HSE06 predicts that a titanium atom occupying a tantalum lattice site (Ti_Ta) in monoclinic Cu3 S8 Ta2 Tl3 (space group C2) (remark: further charges may be stable) has an ε(0/-) − E_v of 0.14 eV and an E_c − ε(0/-) of 2.48 eV.
DD-RSH-CAM gives Nb on Hf's site in Ca3HfZr2N6 (space group C2/m) an ε(+/0) − E_v of 1.54 eV and an E_c − ε(+/0) of 0.00 eV.